Calculations on TbB4 in P4/mbm, tetragonal with MS2 yield an isotropic shear modulus of 154 GPa, an isotropic Young's modulus of 365 GPa, an isotropic Poisson's ratio of 0.181, an elastic constant C11 of 480 GPa, an elastic constant C12 of 81.2 GPa and an elastic constant C13 of 34.4 GPa.

With rVV10, we obtain for scheelite-type PbWO4 in I41/a, tetragonal an isotropic shear modulus of 26.8 GPa, an isotropic Young's modulus of 71.7 GPa, an isotropic Poisson's ratio of 0.341, an elastic constant C11 of 113 GPa, an elastic constant C12 of 70.6 GPa and an elastic constant C13 of 54.5 GPa.